Computed values

Task: estimate the DFT-r2SCAN result for BaSrGe6 (Fm-3m).
Answer: volume of the conventional unit cell (32 atoms) 751.4 Å³

Q: What does PET-OMat-S (machine-learned potential) give for Hf4RuRh (P4/mmm)?
A: The cell volume V (6 atoms) is 112.0 Å³.

Task: estimate the DFT-r2SCAN result for ScNb3O6 (P6322, No. 182).
Answer: unit-cell volume 237.6 Å³ and number of atoms in the cell 20

Task: estimate the r2SCAN+rVV10 result for ThSc3Zr6Pt7Au3Pb7Sn3 (R3m, No. 160).
Answer: volume of the unit cell (hexagonal axes) 2045 Å³ and number of formula units Z 3

Task: estimate the PET-OMAD-S (machine-learned potential) result for cobalt antimony sulfide (P213, No. 198).
Answer: unit-cell volume (12 atoms) 191.0 Å³

Task: estimate the DFT-PBEsol result for Hf3RhCo2 (Cmmm, No. 65).
Answer: volume of the conventional unit cell (12 atoms) 187.1 Å³

Task: estimate the HSEsol result for Cu3TaTeSe3 (R3m, No. 160).
Answer: unit cell volume (hexagonal axes, Z = 3) 560.2 Å³ and volume per atom 23.34 Å³

Task: estimate the DFT-HSE06 result for Hg2SnSiP4 (I-4, No. 82).
Answer: cell volume 370.2 Å³ and number of formula units Z 2